First-principles data

## MnMo17N36 (Cm)
r2SCAN results
cell volume (108 atoms): 1013 Å³
volume per atom: 9.380 Å³

## Nb<sub>3</sub>Ru<sub>4</sub>Sn (R-3m, #166)
r2SCAN results
cell volume (hexagonal axes): 380.9 Å³
number of formula units Z: 3

## rhombohedral SbI3 (R-3)
r2SCAN-L results
cell volume (hexagonal axes): 1079 Å³
number of atoms in the cell: 24

## Na<sub>2</sub>Zn (Pnma, #62)
r2SCAN+rVV10 results
cell volume: 340.2 Å³
number of formula units Z: 4

## ThSbSe (P4/nmm, #129)
PBEsol results
cell volume: 154.8 Å³
number of atoms in the cell: 6

## Ga<sub>2</sub>AlBP<sub>4</sub> (Pm, #6)
MACE-MPA-0 (machine-learned potential) results
cell volume (Z = 1): 148.5 Å³
volume per atom: 18.56 Å³

## BeAl<sub>2</sub>SiO<sub>6</sub> (P-1, #2)
r2SCAN results
cell volume (Z = 2): 171.2 Å³

## Ba<sub>2</sub>Sr<sub>3</sub>CaO<sub>6</sub> (C2/m, #12)
r2SCAN results
cell volume (24 atoms): 431.1 Å³

## GaSiO<sub>3</sub> (P-31m, #162)
PBEsol results
cell volume (Z = 2): 115.0 Å³
volume per atom: 11.50 Å³

## MnRhPdGa (F-43m, #216)
PBEsol results
cell volume (Z = 4): 220.1 Å³

## chromous chloride (Pnnm, #58)
SCAN results
cell volume (Z = 2): 137.6 Å³

## barium orthogermanate (I4/mmm, #139)
r2SCAN results
cell volume: 208.0 Å³
number of atoms in the cell: 14
volume per atom: 14.85 Å³